Simulation summary

Crystal	Symmetry	Theory	DOS at EF with SOC [per eV per atom]
Sr2Mg12Pt7	P-6, no. 174	r²SCAN	0.35